DFT results

r²SCAN gives ZrAg2 [I4/mmm, No. 139] an energy above hull of 37 meV/atom, a cohesive energy of 3.86 eV/atom, a states at Fermi level of 0.29 per eV per atom, an unenhanced Sommerfeld coefficient of 2.04 mJ/(mol K²) and a density of 8.99 g/cm³.